When Sn₃Sc₄Ge in Pmm2 is calculated with GGA-PBEsol, the cell volume V is 175.1 Å³ and the number of formula units Z is 1.
We ran PET-OMat-S (machine-learned potential) on Ag₂IrPd₅ in P2/m and found that its unit cell volume is 125.2 Å³ and its number of formula units Z is 1.
When Ti₂SiN in R3m is calculated with GGA-PBEsol, the volume of the conventional unit cell (hexagonal axes, Z = 3) is 144.3 Å³.
We ran rev-vdW-DF2 on FeTeCl₇ in P1 and found that its unit cell volume is 499.0 Å³ and its number of formula units Z is 2.
We ran r2SCAN+rVV10 on NaSbO₄H₂ in Fdd2 and found that its cell volume V (Z = 8) is 602.2 Å³ and its volume per atom is 9.410 Å³.
When CrCaF₅ in C2/c is calculated with SevenNet-0+D3(BJ) (machine-learned potential), the volume of the conventional unit cell (Z = 4) is 409.9 Å³.
When TiTaSi₂ in R3̄m is calculated with GGA-PBEsol, the unit cell volume (hexagonal axes) is 195.1 Å³, the number of formula units Z is 3 and the volume per atom is 16.26 Å³.
We ran SevenNet-l3i5+D3(BJ) (machine-learned potential) on Cr₂CuAgO₄ in C2/m and found that its conventional cell volume is 187.5 Å³ and its number of atoms in the cell is 16.
When NiMg in P4/nmm is calculated with r²SCAN, the cell volume is 60.04 Å³ and the number of formula units Z is 2.
When VCrO₅ in P4/n is calculated with r2SCAN+U+rVV10, the unit cell volume (Z = 2) is 167.9 Å³.
We ran r²SCAN on Mg3B5C in P-62m and found that its unit cell volume is 82.26 Å³ and its number of atoms in the cell is 9.
When TlAgRb₂F₆ in C2/m is calculated with HSE, the conventional cell volume is 375.1 Å³ and the number of atoms in the cell is 20.
When ZrMgNa₂Te₄ in P2/m is calculated with PET-OMAD-S (machine-learned potential), the unit-cell volume is 225.4 Å³, the number of formula units Z is 1 and the volume per atom is 28.18 Å³.
When SnGe₃STeSe₂ in Pm is calculated with GGA-PBEsol, the unit cell volume is 187.2 Å³, the number of atoms in the cell is 8 and the volume per atom is 23.40 Å³.
When Al₂BaPo₄ in P4/nbm is calculated with r2SCAN+rVV10, the volume of the conventional unit cell (Z = 2) is 524.9 Å³ and the volume per atom is 37.49 Å³.
When NbTaCN in R3m is calculated with GGA-PBE, the conventional cell volume (hexagonal axes) is 133.5 Å³ and the number of formula units Z is 3.